Simulation summary

crystal  symmetry  method  result
BaEu6H2Si3B6O26  P6mm, #183  r2SCAN  cell volume 478.3 Å³; number of formula units Z 1
ordered HfTe0.25Se0.75  C2, #5  PBEsol  unit-cell volume (16 atoms) 317.2 Å³
titanium germanide TiGe  Fm-3m, #225  LDA  cell volume V (8 atoms) 130.5 Å³
magnesium cadmium zinc oxide MgCdZn2O4  P3m1, #156  LDA  volume of the conventional unit cell 99.48 Å³; number of atoms in the cell 8
MoRe7Al4 intermetallic  Cm, #8  r2SCAN  unit-cell volume (Z = 2) 344.2 Å³; volume per atom 14.34 Å³
MgCu2Zn10 intermetallic  Fmmm, #69  r2SCAN  cell volume 748.8 Å³; number of formula units Z 4; volume per atom 14.40 Å³
La15YSi24O72  P1, #1  r2SCAN  conventional cell volume (112 atoms) 1613 Å³
hafnium platinum silicide HfPtSi2  Pmn2_1, #31  PBEsol  cell volume V (Z = 2) 121.7 Å³